{"compound": "O3 Sn1 Zn1", "space_group": "C2/m, no. 12", "method": "MACE-MPA-0 (machine-learned potential)", "unit cell volume [Å³]": 264.7, "number of atoms in the cell": 20, "volume per atom [Å³]": 13.24}
{"compound": "Cd1 O2 Zn1", "space_group": "P4̄m2, no. 115", "method": "WC", "unit cell volume (4 atoms) [Å³]": 55.54}
{"compound": "W2RhCu", "space_group": "I4/mmm", "method": "DFT (PBEsol)", "unit cell volume (Z = 2) [Å³]": 112.5}
{"compound": "Cs1 Cu1 Se1", "space_group": "Cmcm, no. 63", "method": "optPBE-vdW", "unit cell volume [Å³]": 449.0, "number of formula units Z": 4, "volume per atom [Å³]": 37.42}
{"compound": "VSnO2", "space_group": "R-3m", "method": "HISS", "unit cell volume (hexagonal axes) [Å³]": 161.4, "number of formula units Z": 3}
{"compound": "Ga1 Hg1 I1 Te1", "space_group": "P3m1, no. 156", "method": "SCAN+rVV10", "unit cell volume [Å³]": 132.1, "number of formula units Z": 1}
{"compound": "TiW2Sn", "space_group": "Ama2", "method": "r2SCAN meta-GGA", "unit cell volume [Å³]": 268.3, "number of atoms in the cell": 16}
{"compound": "InGaAlBSb4", "space_group": "I-4", "method": "rev-vdW-DF2", "unit cell volume (16 atoms) [Å³]": 453.1}
{"compound": "Ta2ZrC3", "space_group": "Immm", "method": "DFT (PBEsol)", "unit cell volume [Å³]": 137.4, "number of atoms in the cell": 12}
{"compound": "Al2 Ni1 Sc1", "space_group": "P4/mmm, no. 123", "method": "r2SCAN meta-GGA", "unit cell volume [Å³]": 61.08, "number of atoms in the cell": 4}
{"compound": "Ba1 Br3 Cs1", "space_group": "Pnma, no. 62", "method": "r2SCAN meta-GGA", "unit cell volume [Å³]": 835.5, "number of atoms in the cell": 20}
{"compound": "Pt5AuP", "space_group": "P4/mmm", "method": "MS1", "unit cell volume [Å³]": 106.0, "number of formula units Z": 1}
{"compound": "As1 B1 In1 P1", "space_group": "Pmm2, no. 25", "method": "PET-MAD-S 1.6 (machine-learned potential)", "unit cell volume (Z = 1) [Å³]": 75.69, "volume per atom [Å³]": 18.92}
{"compound": "Pd4 S4 Se1 Te3", "space_group": "P1, no. 1", "method": "PET-OMAD-S+D3(BJ) (machine-learned potential)", "remark": "doubtful: it relaxed to a cell whose proportions differ from the given one's by over 8%", "unit cell volume [Å³]": 246.0, "number of atoms in the cell": 12}
{"compound": "K2 O5 Pd1 Te1", "space_group": "Imma, no. 74", "method": "r2SCAN meta-GGA", "unit cell volume (Z = 4) [Å³]": 520.6}
{"compound": "Al3 In1 La4 O4", "space_group": "I4mm, no. 107", "method": "N12", "unit cell volume [Å³]": 524.7, "number of formula units Z": 2, "volume per atom [Å³]": 21.86}
{"compound": "breithauptite (NiSb)", "space_group": "P63/mmc", "method": "r2SCAN meta-GGA", "unit cell volume [Å³]": 68.56, "number of formula units Z": 2}
{"compound": "Ga1 Pt1 Ti1", "space_group": "P6₃/mmc, no. 194", "method": "r2SCAN+rVV10", "unit cell volume (Z = 2) [Å³]": 90.66}
{"compound": "Cd2 Mg3 Sr1", "space_group": "P6/mmm, no. 191", "method": "r2SCAN meta-GGA", "unit cell volume [Å³]": 157.1, "number of formula units Z": 1, "volume per atom [Å³]": 26.18}
{"compound": "L12 YAl3", "space_group": "Pm-3m", "method": "r2SCAN meta-GGA", "unit cell volume [Å³]": 76.34, "number of atoms in the cell": 4, "volume per atom [Å³]": 19.09}
{"compound": "F2 Zr1", "space_group": "R3m, no. 160", "method": "r2SCAN+D3(BJ)", "unit cell volume (hexagonal axes) [Å³]": 123.2, "number of atoms in the cell": 9}
{"compound": "As1 Ba1 P1 Pd2", "space_group": "P4mm, no. 99", "method": "BLYP", "unit cell volume [Å³]": 118.3, "number of atoms in the cell": 5}
{"compound": "Cl4 Sr1 Tl2", "space_group": "Amm2, no. 38", "method": "r2SCAN+rVV10", "unit cell volume [Å³]": 414.7, "number of formula units Z": 2}
{"compound": "In1 S1", "space_group": "P6₃/mmc, no. 194", "method": "PBE+D3(BJ)", "unit cell volume [Å³]": 210.8, "number of formula units Z": 4}
{"compound": "Mn2 Ni2 O9 W2", "space_group": "P3̄c1, no. 165", "method": "PBE+U", "unit cell volume [Å³]": 345.0, "number of atoms in the cell": 30, "volume per atom [Å³]": 11.50}
{"compound": "Au2 In1 Mg1 Sn2", "space_group": "P4̄m2, no. 115", "method": "r2SCAN meta-GGA", "unit cell volume (6 atoms) [Å³]": 139.2}
{"compound": "Li1 Ni1 Sc2", "space_group": "P4/mmm, no. 123", "method": "BEEF-vdW", "unit cell volume (Z = 1) [Å³]": 75.00}
{"compound": "Mo1 S3 Se1 W1", "space_group": "P3m1, no. 156", "method": "GFN1-xTB (tight binding)", "unit cell volume [Å³]": 106.4, "number of formula units Z": 1}
{"compound": "Fe2 In1 Nb1", "space_group": "Fm3̄m, no. 225", "method": "DFT (PBEsol)", "unit cell volume [Å³]": 221.8, "number of formula units Z": 4}
{"compound": "Nb1 O4 Y1", "space_group": "P2/c, no. 13", "method": "r2SCAN meta-GGA", "unit cell volume (12 atoms) [Å³]": 146.6}
{"compound": "Ge2 Si6 Ta1 Ti2 V1", "space_group": "C2, no. 5", "method": "DFT (PBEsol)", "unit cell volume (24 atoms) [Å³]": 335.6}
{"compound": "Al5 Ti1 W2", "space_group": "P4/mmm, no. 123", "method": "EAM (force field)", "unit cell volume [Å³]": 136.3, "number of formula units Z": 1}